{"formula": "Y₂Mo₄O₁₅", "sg": "P2₁/c, No. 14", "xc": "DFT-HSE06", "calculated minimum direct energy gap [eV]": 4.86}
{"formula": "triiron tetraoxide", "sg": "P2/m, No. 10", "xc": "DFT-HSE06", "calculated E_g [eV]": 0.89}
{"formula": "BaAuIn3", "sg": "I4mm", "xc": "DFT-PBEsol", "resistivity ρ at 300 K [micro-ohm cm]": 17.7}
{"formula": "Cu2Ga2Te3S", "sg": "C2", "xc": "HSE06+D3", "calculated minimum direct energy gap [eV]": 1.65, "calculated electronic band gap E_g with SOC included [eV]": 1.49, "crystallographic density D_x [g/cm3]": 5.90, "formation energy ΔE_cp relative to the most competing phases [meV atom⁻¹]": 25}
{"formula": "LHO pyrochlore", "case": "hafnium vacancy (V_Hf)", "xc": "DFT-HSE06", "(4+/3+) charge transition level below the CBM [eV]": 4.71, "(+/0) charge transition level above the VBM [eV]": 1.58, "(+/0) charge transition level below the CBM [eV]": 4.40}
{"formula": "Ir₂NiGa", "sg": "P4/mmm, No. 123", "xc": "DFT-r2SCAN", "bulk elastic modulus [GPa]": 263}
{"formula": "FeNi₉Zn₂", "sg": "P4/mmm, No. 123", "case": "-2% biaxial strain in the (001) plane", "xc": "PBEsol+DMFT", "highest long-lived on-site d-electron moment in the paramagnetic (PM) phase [μB]": 2.250, "max. d-shell μ_inst [μB]": 2.574}
{"formula": "GeOSe", "sg": "P21/c", "xc": "r²SCAN+rVV10", "stiffness coefficient c44 [GPa]": 9.6, "stiffness coefficient c55 [GPa]": 20.1, "stiffness coefficient c66 [GPa]": 13.2, "stiffness coefficient c15 [GPa]": -8.7, "stiffness coefficient c25 [GPa]": -0.6, "stiffness coefficient c35 [GPa]": -8.0}
{"formula": "Ba₅Au₅Zn₂", "sg": "C2/m, No. 12", "xc": "DFT-r2SCAN", "bulk elastic modulus [GPa]": 32}
{"formula": "C₁₆H₂₄N₆O₂₂", "sg": "P-1, No. 2", "xc": "DFT-HSE06", "calculated minimum direct energy gap [eV]": 3.96, "calculated electronic band gap E_g with SOC included [eV]": 3.94}
{"formula": "Mg₆Pd₂Zn", "sg": "P-3m1, No. 164", "xc": "HISS", "calculated E_g [eV]": 0.00}
{"formula": "(001) LiCaAs surface", "sg": "Pnma, No. 62", "case": "7.8 Å film", "xc": "MS0", "VBM depth below vacuum [eV]": 2.76}
{"formula": "amorphous Ge8Se61S31", "xc": "r²SCAN+rVV10", "remark": "a learned potential made the glass", "average Ge Born effective charge Z* [e]": 2.47, "average S Born effective charge Z* [e]": -0.53, "average Se Born effective charge Z* [e]": -0.05}
{"formula": "SrPtGe", "sg": "P213", "case": "(100) surface, ending in Pt over Sr", "xc": "DFT-r2SCAN", "average surface stress (f_xx + f_yy)/2 (positive in tension) [N/m]": -0.1}
{"formula": "monoclinic zirconium(IV) oxide", "sg": "P2₁/c, No. 14", "case": "rhodium atom occupying a zirconium lattice site (Rh_Zr), 1 in 8", "xc": "TM", "M_tot per cell [μB]": 1, "largest atomic spin magnetic moment [μB]": 0.598}
{"formula": "Zr₂Ni₂AlBi", "sg": "I-42d, No. 122", "case": "mobile electrons", "xc": "r²SCAN + spin-orbit coupling", "remark": "The undoped crystal's own electrons and holes change the coefficient by 10 μV/K or more up to 10¹⁸ per cm³ at 600 K and up to 10¹⁹ at 900 K, and the second set's often at heavier doping and lower temperature too. Those values hang on the gap, and on giving electrons and holes the same relaxation time. HSE06 gives these bands a gap of 0.68 eV", "600 K Seebeck coefficient when doped to 1e+18 carriers per cubic centimeter [uV/K]": -558, "600 K Seebeck coefficient when doped to 1e+19 carriers per cubic centimeter [uV/K]": -454, "600 K Seebeck coefficient when doped to 1e+20 carriers per cubic centimeter [uV/K]": -263, "600 K Seebeck coefficient when doped to 1e+21 carriers per cubic centimeter [uV/K]": -99}